DFT results

At the HSE06 level, WPt5 [P-62m] shows a lowest Γ-point phonon frequency excluding acoustic modes (imaginary reported as negative) of 68.24 cm^-1.

At the r²SCAN level, Sc5GeS4 [I4/m] shows a Drude plasma energy of 4.8 eV, a root-mean-square Fermi velocity of 0.62 ×10⁶ m/s, a spin-summed Fermi-level DOS of 0.43 per eV per atom, an electron-phonon coupling parameter λ_ep of 0.40, a transport e-ph coupling strength (λ_tr) of 0.52 and a phonon energy at 50% of the integrated transport EPC strength λ_tr of 21 meV.

According to r²SCAN, the (010) surface of Nb3VO8 [Cm] (ending in Nb3VO8 over Nb3VO8) has a surface energy of 0.82 J/m2.

According to r2SCAN+U, AgCu4F7 [Imm2] has an E_hull of 136 meV atom⁻¹ and a crystal density of 5.53 g/cm3.

According to r²SCAN, La2Pt4AgP3 [P-4m2] has a mean La Bader volume of 20.1 Å³, a mean Pt Bader volume of 20.4 Å³, a mean Ag Bader volume of 16.9 Å³ and a mean P Bader volume of 16.1 Å³.

According to r2SCAN+D3(BJ), ScBrI2 [C2/m] (at 3 GPa) has a lowest Γ-point phonon frequency excluding acoustic modes (imaginary reported as negative) of 49.76 cm^-1.

According to HSE06, a (021)-oriented surface of C2H4LiO5P [P2_1/c] (terminated by H over half a plane of H, LiO and 2 O, from the bulk band edges) has a surface ionization potential of 7.83 eV.

According to WC, SnCd3S4 [Pm] has a theoretical min. direct gap of 1.463 eV.

At the r2SCAN+rVV10 with HSE06 band edges level, Fm-3m KF(100) on Pnma LaBO3(100), fit 2 shows a ΔE_v (KF relative to LaBO3) of -2.63 eV and a ΔE_c (KF relative to LaBO3) of -0.962 eV.

At the r²SCAN level, SrIr3 [R-3m] shows a smallest iridium–iridium separation d_min of 2.56 Å and a NN Sr–Ir separation of 3.14 Å.

According to r2SCAN+rVV10, LiUI6 [P-31m] has a m_e* in the ab plane of 7.3 m0 and a m_e*[001] of 4.3 m0.

At the r2SCAN+SOC level, NbTi2C2 [R-3m] shows a V/N of 12.4 A^3/atom.